[r2SCAN+rVV10 and r2SCAN] BiAsSe3 [R3m]: α_e = 0.596, E_b (electron polaron) = 11 meV, electron polaron effective mass = 0.23 mₑ, average energy of the polar longitudinal-optic modes = 18 meV